Simulation summary

| compound | symmetry | functional | result |
|---|---|---|---|
| LuSc7Cr8Te8O48 | P-1 | r²SCAN+U | cell volume (Z = 1) 812.9 Å³ |
| δ-TaN | Fm-3m | r²SCAN | cell volume V 85.12 Å³; number of atoms in the cell 8 |
| Gd2Ti5Te12 | P-3 | r²SCAN+rVV10 | cell volume V (Z = 1) 555.2 Å³; volume per atom 29.22 Å³ |
| willemite-II Si3N4 | I-43d | PET-OMat-S+D3(BJ) (machine-learned potential) | unit cell volume (28 atoms) 268.4 Å³ |